Calculated properties

According to r²SCAN+rVV10 shifted to the HSE06 gap, tetragonal Br2 Fr1 in #139 has a refractive index at long wavelengths of 2.11, an electronic permittivity of 4.44, a refractive index at 589 nm of 2.54, a birefringence at long wavelengths of 1.151, a birefringence at 589 nm of 2.027 and an onset of direct absorption at 1 per μm of 2.64 eV.

According to LDA, orthorhombic Cd2 S2 Se2 Sn1 in #42 has a theoretical smallest direct gap of 1.150 eV.

At the HISS level, a (10-10)-oriented surface of rhombohedral Ac1 H1 O1 in #166 (3.6 Å thick film) shows a theoretical band gap of 4.34 eV.

At the r2SCAN level, monoclinic Fe2 Pu1 Si2 in #12 shows a magnetic moment of 0.00 μB per atom.